Calculated properties

r²SCAN+U predicts that Sr2NbVO6 [I4/m] has an elastic constant (C11) of 302 GPa, an elastic constant (C12) of 94.0 GPa, an elastic constant (C13) of 108 GPa, an elastic constant (C33) of 311 GPa, an elastic constant (C44) of 75.9 GPa and an elastic constant (C66) of 126 GPa. r²SCAN predicts that Mg3Ir [P63/mmc] has an elastic constant (C11) of 133 GPa, an elastic constant (C12) of 82.8 GPa, an elastic constant (C13) of 38.2 GPa, an elastic constant (C33) of 164 GPa and an elastic constant (C44) of 29.0 GPa. r²SCAN gives ErNiB4 [I4/mmm] an elastic constant (C11) of 411 GPa, an elastic constant (C12) of 114 GPa, an elastic constant (C13) of 63.7 GPa, an elastic constant (C33) of 505 GPa, an elastic constant (C44) of 122 GPa and an elastic constant (C66) of 142 GPa. r²SCAN gives CaRu4B4 [P42/n] an elastic constant (C11) of 288 GPa, an elastic constant (C12) of 174 GPa, an elastic constant (C13) of 185 GPa, an elastic constant (C33) of 416 GPa, an elastic constant (C44) of 105 GPa and an elastic constant (C66) of 81.7 GPa. r²SCAN+rVV10 predicts that Sb2OF8 [C2/m] (remark: elastically unstable) has an elastic constant (C46) of -0.3 GPa. r²SCAN predicts that VPd4Cu [Pmmm] has an elastic constant (C44) of 88.2 GPa, an elastic constant (C55) of 29.5 GPa and an elastic constant (C66) of 98.5 GPa. r²SCAN gives Al2MoO6 [P42/mnm] an elastic constant (C11) of 321 GPa, an elastic constant (C12) of 199 GPa, an elastic constant (C13) of 142 GPa, an elastic constant (C33) of 516 GPa, an elastic constant (C44) of 144 GPa and an elastic constant (C66) of 232 GPa. r²SCAN gives Ca2Rh2Sn [Immm] an elastic constant (C44) of 20.4 GPa, an elastic constant (C55) of 34.4 GPa and an elastic constant (C66) of 38.8 GPa. r²SCAN+U predicts that Mn3Cr3Nb2O16 [P1] has an elastic constant (C45) of -1.5 GPa, an elastic constant (C46) of 1.2 GPa and an elastic constant (C56) of 2.8 GPa. r²SCAN predicts that Cu2Au2Ge [C2/m] (remark: elastically unstable) has an elastic constant (C44) of 8.1 GPa, an elastic constant (C55) of 19.8 GPa, an elastic constant (C66) of 17.9 GPa, an elastic constant (C15) of -8.1 GPa, an elastic constant (C25) of -21.3 GPa and an elastic constant (C35) of 3.9 GPa. r²SCAN gives Ni4PdSe8 [C2/m] an elastic constant (C46) of -4.1 GPa. r²SCAN gives TbCoSi [Pnma] an elastic constant (C11) of 209 GPa, an elastic constant (C12) of 43.3 GPa, an elastic constant (C13) of 78.7 GPa, an elastic constant (C22) of 194 GPa, an elastic constant (C23) of 60.5 GPa and an elastic constant (C33) of 105 GPa.